Computed values

crystal; symmetry; method; result
rhombohedral Lu2GeI2; R-3m; r2SCAN+rVV10 shifted to the HSE06 gap; "computed onset above band gap 0.58 eV; onset of direct absorption at 10 per μm 1.16 eV; direct absorption at 589 nm 24 per μm; efficiency of an ideal solar cell 0.5 μm thick by direct absorption 11.0 %"
monoclinic UOIBr; Pc; r2SCAN+rVV10 shifted to the HSE06 gap; "computed onset above band gap 0.00 eV; onset of direct absorption at 10 per μm 2.06 eV; direct absorption at 589 nm 15 per μm; efficiency of an ideal solar cell 0.5 μm thick by direct absorption 26.2 %"
orthorhombic Fr2NiP2; Cmcm; r2SCAN+rVV10 shifted to the HSE06 gap; "computed onset above band gap 0.45 eV; onset of direct absorption at 10 per μm 2.31 eV; direct absorption at 589 nm 1.7 per μm; efficiency of an ideal solar cell 0.5 μm thick by direct absorption 16.5 %"
monoclinic BaCuCrTe3; P2_1/m; r2SCAN+rVV10 shifted to the HSE06 gap; "computed onset above band gap 0.20 eV; onset of direct absorption at 10 per μm 1.65 eV; direct absorption at 589 nm 23 per μm; efficiency of an ideal solar cell 0.5 μm thick by direct absorption 15.8 %"
monoclinic K2Li2CeS4; C2/m; r2SCAN shifted to the HSE06 gap; "computed onset above band gap 0.38 eV; onset of direct absorption at 10 per μm 2.77 eV; direct absorption at 589 nm 0.00 per μm; efficiency of an ideal solar cell 0.5 μm thick by direct absorption 9.3 %"
orthorhombic Rb2PdP2; Cmcm; r2SCAN+rVV10 shifted to the HSE06 gap; "computed onset above band gap 0.58 eV; onset of direct absorption at 10 per μm 2.40 eV; direct absorption at 589 nm 0.10 per μm; efficiency of an ideal solar cell 0.5 μm thick by direct absorption 12.4 %"
rhombohedral CsPbAs; R3m; r2SCAN shifted to the HSE06 gap with spin–orbit coupling; "computed onset above band gap 0.07 eV; onset of direct absorption at 10 per μm 1.48 eV; direct absorption at 589 nm 19 per μm; efficiency of an ideal solar cell 0.5 μm thick by direct absorption 13.7 %"
orthorhombic Cm2S3; Pnma; r2SCAN shifted to the HSE06 gap; "computed onset above band gap 0.31 eV; onset of direct absorption at 10 per μm 2.83 eV; direct absorption at 589 nm 4.7 per μm; efficiency of an ideal solar cell 0.5 μm thick by direct absorption 24.8 %"
triclinic C34H32CoN6O6; P-1; r2SCAN+rVV10 shifted to the HSE06 gap; "computed onset above band gap 0.01 eV; onset of direct absorption at 10 per μm 4.11 eV; direct absorption at 589 nm 0.00 per μm; efficiency of an ideal solar cell 0.5 μm thick by direct absorption 11.7 %"
C24H22N4O6; P-1; r2SCAN+rVV10 shifted to the HSE06 gap; "computed onset above band gap 0.10 eV; onset of direct absorption at 10 per μm 3.18 eV; direct absorption at 589 nm 0.00 per μm; efficiency of an ideal solar cell 0.5 μm thick by direct absorption 6.2 %"
tetragonal Li2BaAsP; I4mm; r2SCAN shifted to the HSE06 gap; "computed onset above band gap 0.61 eV; efficiency of an ideal solar cell 0.5 μm thick by direct absorption 16.8 %"
monoclinic N2SeS2O2; C2/c; r2SCAN+rVV10 shifted to the HSE06 gap; "computed onset above band gap 0.04 eV; onset of direct absorption at 10 per μm 2.43 eV; direct absorption at 589 nm 0.00 per μm; efficiency of an ideal solar cell 0.5 μm thick by direct absorption 15.2 %"